Computed values

PBEsol run on Mg14AgIn in P4/mmm, neutral Mg-site vacancy (V(Mg)) (site 3 of 5), 32 atoms/cell finished: density of states within about 0.4 eV of the Fermi level = 0.432 states/eV per atom
OFR2 run on Zr8Cu2AsP in P4/m, at 20 GPa finished: density of states within about 0.4 eV of the Fermi level = 0.773 states/eV per atom
rSCAN run on CrRh2Sn in I4/mmm finished: density of states within about 0.4 eV of the Fermi level = 0.472 states/eV per atom, largest spin moment on one atom = 2.908 μB
r2SCAN+SOC run on L11 PtCu in R-3m, Cd substituting for Pt, 6.25% Cd finished: density of states within about 0.4 eV of the Fermi level = 0.456 states/eV per atom